First-principles data

When VRuRhZn (F-43m) is calculated with r²SCAN, the bulk over shear modulus is 2.25, the longitudinal sound speed is 6.22 km/s, the transverse sound speed is 3.29 km/s, the mean sound speed is 3.68 km/s, the Debye temperature is 463 K and the minimum lattice thermal conductivity is 1.3 W/(m K).
When NaLiHfZr3N6(2-1-14) (P3112) is calculated with r²SCAN, the surface energy is 1.16 J/m².